Computed values

Calculations on 4H-SiC co-doped with Ga (10^19.5 cm⁻³) and Ge (10^20 cm⁻³) and grown at 2200 °C with an anion share of 1 with VASP (PBEsol with hybrid band edges) yield a log₁₀ of the free-hole density nh in cm⁻³ of 15.97 and a chemical-potential supersaturation of 0.0253 eV. With our DFT code (r²SCAN), we obtain for as-grown cubic BN with 10^18.5 cm⁻³ Be doping (growth conditions: 1700 °C, anion share 1) a log₁₀ of the free-hole density nh in cm⁻³ of 17.82, a log₁₀(solubility/cm⁻³) of 19.79 and a chemical-potential supersaturation of -1.01 eV. Calculations on CuScO2, doped with 10^20.4 cm⁻³ Ca, grown at 950 °C with anion share 0.6 and copper share 1 with VASP (PBEsol with hybrid band edges) yield a log₁₀ of the free-hole density nh in cm⁻³ of 18.64 and a chemical-potential supersaturation of 0.0676 eV. Calculations on 4H-SiC co-doped with Al (10^20.1 cm⁻³) and Ge (10^19.8 cm⁻³) and grown at 2100 °C with an anion share of 1 with VASP (PBEsol with hybrid band edges) yield a log₁₀ of the free-hole density nh in cm⁻³ of 17.81, a log10 of the compensating charge density in cm⁻³ of 17.7 and a chemical-potential supersaturation of -0.106 eV. With VASP (PBEsol with hybrid band edges), we obtain for aluminum-doped 4H-SiC with a doping concentration of 10^17.8 cm⁻³, annealed at 1200 °C after growth at 2150 °C, an anion share of 1 and a hydrogen pressure of 10^−1 bar (remark: hydrogen from H2 or its compound with the anion, whichever gives it the lower chemical potential) a log₁₀ of the free-hole density nh in cm⁻³ of 15.73, an acceptor depth of 0.354 eV, a log10 of the compensating charge density in cm⁻³ of 14.88 and a chemical-potential supersaturation of -1.80 eV. With VASP (PBEsol), we obtain for gallium-doped germanium grown at 900 °C with a dopant concentration of 10^18 cm⁻³ a log₁₀ of the free-hole density nh in cm⁻³ of 18.82 and a chemical-potential supersaturation of -1.29 eV. With VASP (PBEsol), we obtain for Zn-doped GaSb (10^19 cm⁻³) grown at 650 °C with an anion share of 0.3 a log₁₀ of the free-hole density nh in cm⁻³ of 19.63, an acceptor depth of 0.0105 eV, a log10 of the compensating charge density in cm⁻³ of 14.98 and a chemical-potential supersaturation of -0.644 eV. With VASP (PBEsol), we obtain for 900 °C-grown BAs + 40% BP alloy (anion share 0.5, Be dopant at 10^19.7 atoms/cm³) a log₁₀ of the free-hole density nh in cm⁻³ of 19.70, an acceptor depth of 0.0556 eV, a log₁₀(solubility/cm⁻³) of 19.58 and a chemical-potential supersaturation of 0.0561 eV. With VASP (PBEsol), we obtain for GaSb grown in a hydrogen ambient (10^−2 bar, 625 °C, anion share 0.5) with Si at a doping level of 10^19.35 cm⁻³ and given a post-growth anneal at 450 °C a log₁₀ of the free-hole density nh in cm⁻³ of 19.56, an acceptor depth of 0.0101 eV, a log10 of the compensating charge density in cm⁻³ of 15.18 and a chemical-potential supersaturation of -0.303 eV. Calculations on boron-doped silicon grown at 875 °C with a dopant concentration of 10^20.7 cm⁻³ with VASP (PBEsol) yield a log₁₀ of the free-hole density nh in cm⁻³ of 20.70, an acceptor depth of 0.0263 eV and a chemical-potential supersaturation of 0.434 eV. With VASP (PBEsol), we obtain for CuInSe₂-based alloy (CuInS₂ fraction: 17%, dopant: Na, doping level: 10^15/cm³, growth temp.: 350 °C, anion share: 1, Cu share: 0.75) a log₁₀ of the free-hole density nh in cm⁻³ of 20.66, a log10 of the compensating charge density in cm⁻³ of 17.73 and a chemical-potential supersaturation of -0.254 eV. With our DFT code (r²SCAN), we obtain for Na-doped SnS (10^19.3 cm⁻³) grown at 650 °C with an anion share of 1 a log₁₀ of the free-hole density nh in cm⁻³ of 20.34, a log10 of the compensating charge density in cm⁻³ of 14.79, a log₁₀(solubility/cm⁻³) of 20.68 and a chemical-potential supersaturation of -0.383 eV. Calculations on GaSe, doped with 10^17.85 cm⁻³ Zn, grown at 850 °C with anion share 0.8 with HSE06 defect energies in mass-action equilibrium yield a log₁₀ of the free-hole density nh in cm⁻³ of 16.14 and a log10 of the compensating charge density in cm⁻³ of 15.75. With HSE (25% exact exchange in Si, 33% in Ge) defect energies with mass action, we obtain for Si, doped with 10^17.25 cm⁻³ In, grown at 1160 °C a log₁₀ of the free-hole density nh in cm⁻³ of 16.87. Calculations on GaAs, doped with 10^20.25 cm⁻³ Zn, grown at 1000 °C with anion share 1 and 10^−1 bar of hydrogen, annealed at 475 °C with our DFT code (r²SCAN) yield a log₁₀ of the free-hole density nh in cm⁻³ of 20.23, an acceptor depth of 0.0222 eV, a log10 of the compensating charge density in cm⁻³ of 18.79 and a chemical-potential supersaturation of -0.137 eV. Calculations on 950 °C-grown ZnTe + 1% CdTe alloy (anion share 0.5, As dopant at 10^17.4 atoms/cm³) with our DFT code (r²SCAN) yield a log₁₀ of the free-hole density nh in cm⁻³ of 18.45 and a chemical-potential supersaturation of -1.07 eV. With VASP (PBEsol with hybrid band edges), we obtain for 1000 °C-grown ZnTe + 10% ZnSe alloy (anion share 0.4, N dopant at 10^16 atoms/cm³) a log₁₀ of the free-hole density nh in cm⁻³ of 17.10, a log10 of the compensating charge density in cm⁻³ of 14.37 and a chemical-potential supersaturation of -0.222 eV. With HSE (33% exact exchange) defect energies in mass action, we obtain for ZnTe with 36% MgTe, doped with 10^18.5 cm⁻³ P, grown at 830 °C with anion share 0.67 and 10^−1 bar of hydrogen, annealed at 450 °C a log₁₀ of the free-hole density nh in cm⁻³ of 17.28. Calculations on GaP, doped with 10^17 cm⁻³ Be, grown at 1000 °C with anion share 0.3 with HSE (33% exact exchange) defect energies in mass action yield a log₁₀ of the free-hole density nh in cm⁻³ of 16.98, a log₁₀(solubility/cm⁻³) of 19.71 and a chemical-potential supersaturation of -1.18 eV. With VASP (PBEsol with hybrid band edges), we obtain for Cu-doped ZnTe (10^16.9 cm⁻³) grown at 650 °C with an anion share of 0.93 a log₁₀ of the free-hole density nh in cm⁻³ of 16.76, a log10 of the compensating charge density in cm⁻³ of 12.41 and a chemical-potential supersaturation of -0.735 eV. With VASP (PBEsol), we obtain for CdTe, doped with 10^19.8 cm⁻³ P and 10^17.5 cm⁻³ S, grown at 1000 °C with anion share 0.2 a log₁₀ of the free-hole density nh in cm⁻³ of 19.80, an acceptor depth of 0.0498 eV, a log10 of the compensating charge density in cm⁻³ of 17.77 and a chemical-potential supersaturation of 0.0285 eV. With VASP (PBEsol), we obtain for Nb-doped WS₂ (10^20 cm⁻³) grown at 900 °C with an anion share of 0.75 a log₁₀ of the free-hole density nh in cm⁻³ of 20.00, a log₁₀(solubility/cm⁻³) of 20.78 and a chemical-potential supersaturation of -0.472 eV. With VASP (PBEsol with hybrid band edges), we obtain for MoS₂–WS₂ alloy (50% WS₂) doped with Nb to 10^19.5 cm⁻³, grown at 925 °C, anion share 0.7 and a hydrogen partial pressure of 10^−3.5 bar, with a post-growth anneal at 425 °C (remark: hydrogen from H2 or its compound with the anion, whichever gives it the lower chemical potential) a log₁₀ of the free-hole density nh in cm⁻³ of 18.29 and a chemical-potential supersaturation of -0.523 eV. Calculations on WS₂–MoS₂ alloy (20% MoS₂) doped with Ta to 10^20.56 cm⁻³, grown at 1100 °C, anion share 0.6 and a hydrogen partial pressure of 10^−4 bar, with a post-growth anneal at 675 °C with our DFT code (r²SCAN) (remark: hydrogen from H2 or its compound with the anion, whichever gives it the lower chemical potential) yield a log₁₀ of the free-hole density nh in cm⁻³ of 20.56 and a chemical-potential supersaturation of -0.203 eV. With VASP (PBEsol with hybrid band edges), we obtain for Ta-doped WSe₂ (10^20.65 cm⁻³) grown at 1100 °C with an anion share of 0.5 a log₁₀ of the free-hole density nh in cm⁻³ of 20.65, an acceptor depth of 0.158 eV, a log₁₀(solubility/cm⁻³) of 20.84 and a chemical-potential supersaturation of -0.125 eV. Calculations on As-doped ZnTe (10^19.9 cm⁻³) grown at 1000 °C with an anion share of 0.2 with our DFT code (r²SCAN) yield a log₁₀ of the free-hole density nh in cm⁻³ of 19.90, a log₁₀(solubility/cm⁻³) of 20.50 and a chemical-potential supersaturation of -0.361 eV. Calculations on 700 °C-grown AlAs + 45% GaAs alloy (anion share 0.5, Be dopant at 10^18.5 atoms/cm³) with VASP (PBEsol with hybrid band edges) yield a log₁₀ of the free-hole density nh in cm⁻³ of 18.29, an acceptor depth of 0.0470 eV and a chemical-potential supersaturation of -0.166 eV. Calculations on Mg-doped GaAs (10^16.62 cm⁻³) grown at 600 °C with an anion share of 0 with VASP (PBEsol with hybrid band edges) yield a log₁₀ of the free-hole density nh in cm⁻³ of 16.61, an acceptor depth of 0.0203 eV and a chemical-potential supersaturation of -0.337 eV. Calculations on Cd-doped InSe (10^17.7 cm⁻³) grown at 650 °C with an anion share of 1 with our DFT code (r²SCAN) yield a log₁₀ of the free-hole density nh in cm⁻³ of 17.54, a log10 of the compensating charge density in cm⁻³ of 14.9 and a chemical-potential supersaturation of 0.0253 eV. Calculations on As-doped WSe₂ (10^18.9 cm⁻³) grown at 1025 °C with an anion share of 0.25 with HSE06 defect energies with mass action yield a log₁₀ of the free-hole density nh in cm⁻³ of 17.94 and a chemical-potential supersaturation of -0.355 eV. With our DFT code (r²SCAN), we obtain for GaAs–GaP alloy (30% GaP) doped with Be to 10^19.24 cm⁻³, grown at 1000 °C, anion share 0.8 and a hydrogen partial pressure of 10^−2 bar, with a post-growth anneal at 500 °C a log₁₀ of the free-hole density nh in cm⁻³ of 19.24, an acceptor depth of 0.0259 eV and a chemical-potential supersaturation of -0.601 eV. With VASP (PBEsol with hybrid band edges), we obtain for indium-doped Ge–25% Si alloy grown at 900 °C with a dopant concentration of 10^19.45 cm⁻³ a log₁₀ of the free-hole density nh in cm⁻³ of 19.45, a log10 of the compensating charge density in cm⁻³ of 13.66 and a log₁₀(solubility/cm⁻³) of 19.07.